At the r²SCAN+rVV10 level, trigonal Cm2SiI2 (P-3m1, No. 164) shows a solar energy absorption of an opaque layer of 72 %, a daylight transmittance of a 10 nm film of 60 %, a width of the photon-energy range with hyperbolic dispersion of 0.00 eV and a ⟨ε_2^inter⟩ (800–2500 nm) of 6.0.

According to r²SCAN+rVV10, monoclinic gold(I) fluoride (P21/m, No. 11) has a solar energy absorption of an opaque layer of 67 %, a daylight transmittance of a 10 nm film of 50 %, a width of the photon-energy range with hyperbolic dispersion of 0.00 eV and a ⟨ε_2^inter⟩ (800–2500 nm) of 4.2.

At the r2SCAN meta-GGA level, Ag2BiO3 (Pnna) shows a solar energy absorption of an opaque layer of 75 %, a daylight transmittance of a 10 nm film of 73 %, a width of the photon-energy range with hyperbolic dispersion of 0.00 eV and a ⟨ε_2^inter⟩ (800–2500 nm) of 7.5.

At the r2SCAN meta-GGA level, orthorhombic AsRhY2 (Amm2, No. 38) shows a solar energy absorption of an opaque layer of 50 %, a daylight transmittance of a 10 nm film of 26 %, a width of the photon-energy range with hyperbolic dispersion of 0.00 eV and a ⟨ε_2^inter⟩ (800–2500 nm) of 29.